First-principles data

Gd2TaO5 [P2_1/c, monoclinic] was studied in r²SCAN, where its density equals 7.75 g/cm³, its energy above competing phases equals 173 meV/atom and its cohesive energy equals 7.13 eV/atom.

Within r²SCAN+rVV10, Ni2TeS3 [R-3m, rhombohedral] is found to have a density of 5.13 g/cm³, an energy above competing phases of 92 meV/atom, a cohesive energy of 3.91 eV/atom and a states at Fermi level of 0.44 per eV per atom.

WC-type molybdenum monocarbide was studied in r²SCAN, where its density equals 8.63 g/cm³, its energy above competing phases equals -47 meV/atom and its states at Fermi level equals 0.194 per eV per atom. As measured, it has a density of 8.65 g/cm³ (γ, hexagonal).

NiPt2PdSi4 [Pm, monoclinic] was studied in r²SCAN, where its density equals 9.717 g/cm³, its mean distance to the nearest neighbour equals 2.373 Å, its lattice constant a equals 5.467 Å, its lattice constant b equals 3.525 Å, its lattice constant c equals 5.919 Å and its β of the conventional cell equals 90.26 °.

Within r²SCAN, LaYAu3 [P4/nmm, tetragonal] is found to have a density of 11.60 g/cm³, an energy above competing phases of 48 meV/atom, a cohesive energy of 4.53 eV/atom and a states at Fermi level of 0.59 per eV per atom.

CdZnGe2O6 [R-3, rhombohedral] was studied in r²SCAN, where its density equals 6.57 g/cm³, its energy above competing phases equals 20 meV/atom and its cohesive energy equals 4.42 eV/atom.

amorphous Ti42Ta23Zr19Al16 oxide was studied in r²SCAN+rVV10 (remark: a learned potential made the glass), where its density equals 5.223 g/cm³, its Young's modulus equals 117.099 GPa, its mean coordination of the cations equals 5.680, its mean bond length equals 1.977 Å and its formation energy equals -3.277 eV/atom.

actinium dihydride [Fm-3m, cubic] was studied in r²SCAN, where its density equals 7.34 g/cm³, its energy above competing phases equals -12 meV/atom, its cohesive energy equals 3.42 eV/atom and its states at Fermi level equals 0.29 per eV per atom. Experimentally, AcH2 (Fm-3m) has a density of 8.35 g/cm³ (fcc).

Within r²SCAN+rVV10, In2SbSe5 [Pm, monoclinic] is found to have a density of 5.63 g/cm³, an energy above competing phases of 26 meV/atom and a states at Fermi level of 0.06 per eV per atom.

glassy Ti39W29Zr32 was studied in r²SCAN (remark: a learned potential made the glass; some cells are partly ordered), where its density equals 8.94 g/cm³.

RuSi2 [Cmce, orthorhombic] was studied in r²SCAN, where its density equals 6.25 g/cm³, its energy above competing phases equals -47 meV/atom and its cohesive energy equals 5.78 eV/atom.

HfTiN [I41md] was studied in r²SCAN, where its density equals 9.38 g/cm³, its energy above competing phases equals 77 meV/atom, its cohesive energy equals 6.61 eV/atom and its states at Fermi level equals 0.45 per eV per atom.

Ge0.5S0.3Sb0.2 glass was studied in r²SCAN+rVV10 (remark: a learned potential made the glass), where its density equals 4.65 g/cm³.

Mg2NbO2F3 [Pnma] was studied in r²SCAN, where its density equals 4.32 g/cm³, its energy above competing phases equals 83 meV/atom and its cohesive energy equals 5.55 eV/atom.

TaNbN [P4/nmm] was studied in PBEsol, where its density equals 12.40 g/cm³, its mean distance to the nearest neighbour equals 2.203 Å, its lattice constant a equals 3.122 Å, its lattice constant c equals 7.912 Å and its mean distance from the Nb site to its first shell of neighbours equals 2.206 Å.

ScNbSb [I4/mmm, tetragonal] was studied in r²SCAN+rVV10, where its density equals 6.84 g/cm³, its energy above competing phases equals 24 meV/atom, its cohesive energy equals 5.32 eV/atom and its states at Fermi level equals 0.58 per eV per atom.